{"formula": "orthorhombic Mn4Co6SiGe", "sg": "Amm2, No. 38", "xc": "vdW-DF2", "remark": "doubtful: it includes the strain energy of another functional's geometry", "mixing energy relative to Mn2Co3Si and Mn2Co3Ge in the Cmmm structure [meV per atom]": 4.438}